DFT results

Task: estimate the r2SCAN+U result for LiNbO3-type FeInO3 (R3c).
Answer: incompressibility 186 GPa

Q: What does r2SCAN+rVV10 give for TlPbYBr6 (P-31c)?
A: The formation energy relative to the convex hull is 37 meV/atom, the cohesive energy is 3.57 eV per atom, the mass density is 4.90 g/cm^3 and the formation energy per atom including spin-orbit coupling is -1.440 eV per atom.

Q: What does r2SCAN+SOC give for the v_Ga[0] defect (site 2 of 3) in Au3Ga4La2Mg (P-4m2) (30-atom cell)?
A: The density of states within about 0.4 eV of the Fermi energy is 0.504 states/eV per atom.

Task: estimate the r2SCAN+rVV10 result for Ba2PaS2Se2 (I4/mmm).
Answer: mean atomic volume 31.9 Å3/atom

Q: What does r2SCAN with spin–orbit coupling give for Se2SrTe (Pmn21)?
A: The spin splitting of the valence band is 52 meV, the energy separation of the spin-split conduction bands is 120 meV and the SOC-induced spin-splitting parameter α (conduction band) is 1.3 eV Å.

Q: What does DFT-r2SCAN give for CoIrLa8Rh2 (P2/m)?
A: The mass density is 6.66 g/cm^3.

Task: estimate the r2SCAN+rVV10 result for Ba3TiAs4 (Pnma).
Answer: conduction-band effective mass 1.00 m0

Task: estimate the r2SCAN+U result for BiFeO6Sb (P312).
Answer: enthalpy of formation -1.49 eV per atom

Q: What does DFT-r2SCAN give for Co3PdRh (Cmcm)?
A: The magnetic moment per atom is 1.41 μ_B/atom.

Q: What does r2SCAN with HSE06 band edges give for the Mn_Mg defect in CaMgO6Si2 (C2/c) (in the growth that favours it most) (remark: further charges may be stable; Its formation energy is below zero at every Fermi level, so either the crystal takes up this defect in bulk, or a competing phase that would limit it isn't listed)?
A: The defect formation energy at mid-gap is -0.34 eV.

Q: What does DFT-HSE06 give for a nearest-neighbor Cl_C–v_C pair in 4H-CSi (remark: Cl_C–v_C(+5) may not be converged)?
A: The binding energy Eb for Fermi energy at the valence band edge (energy released on pairing) is -1.91 eV.

Task: estimate the r2SCAN+rVV10 result for Tl3BrCl2 (Immm).
Answer: formation energy relative to the convex hull 40 meV/atom, cohesive energy 2.95 eV per atom, mass density 6.32 g/cm^3 and formation energy per atom including spin-orbit coupling -1.001 eV per atom

Q: What does r2SCAN with the coupling to phonons give for Cu3Pm (P63/mmc)?
A: The γ (r2SCAN) is 9.51 mJ/(mol K²).

Task: estimate the DFT-r2SCAN result for a randomly substituted solid solution of BaSn0.2Zr0.8(PO4)2 (C2/m).
Answer: enthalpy of mixing 0.8 meV/atom, Ω (regular solution model) 0.062 eV per shared site, mass density 3.95 g/cm^3 and (V − V_Vegard)/V_Vegard -0.1 %

Task: estimate the r2SCAN+SOC result for the S_N defect (site 3 of 3) in Mo3N5Nb2 (P-6m2) (1 in 20).
Answer: density of states within about 0.4 eV of the Fermi energy 0.407 states/eV per atom

Task: estimate the HISS result for HgMo3 (Pm-3n).
Answer: calculated electronic band gap 0.00 eV

Task: estimate the DFT-r2SCAN result for B6SeZr4 (P-6m2).
Answer: magnetic moment per atom 0.00 μ_B/atom

Q: What does DFT-r2SCAN give for CaRh2Ta (P4/mmm)?
A: The ωp is 4.13 eV, the √⟨v_F²⟩ is 4.21 ×10⁵ m/s, the product of resistivity and mean free path is 13.3 ×10⁻¹⁶ Ω m², the ωp,min is 3.90 eV, the maximum Drude plasma frequency is 4.24 eV and the best-axis ρλ is 12.9 ×10⁻¹⁶ Ω m².

Q: What does DFT-r2SCAN give for NiAs-type NbS?
A: The lightness in the CIE L*a*b* color space is 81, the a* is 0.00, the yellowness (b*) is 0.00 and the C* is 1.

Q: What does DFT-HSE06 give for C7H4O3S (P21/c)?
A: The calculated electronic band gap is 4.24 eV.

Q: What does DFT-r2SCAN give for MnIr5 (Cm)?
A: The N(EF) with SOC is 0.95 per eV per atom and the E_coh (SOC) is 5.99 eV per atom.

Task: estimate the HSE06 with spin–orbit coupling result for n-type carriers in BF4Ga (Pnma).
Answer: largest ratio of power factor to scattering time at 300 K 8.0 ×10¹⁰ W/(m K² s), largest ratio of power factor to scattering time at 600 K 25 ×10¹⁰ W/(m K² s) and largest ratio of power factor to scattering time at 900 K 41 ×10¹⁰ W/(m K² s)

Q: What does DFT-r2SCAN give for the (210) surface of WCoB (Pnma) (ending in B over W)?
A: The Δz of surface B (positive away from the slab center) is -0.10 angstrom.

Task: estimate the r2SCAN and r2SCAN+rVV10 result for Sb2Te2Se (R3m).
Answer: clamped-ion dielectric permittivity ε(∞) 32.6, lattice contribution to the permittivity ε_latt 165, optical refractive index 5.71, birefringence Δn 1.538, sub-bandgap reflectance 0.492 and αe 33.5 Å³ per formula unit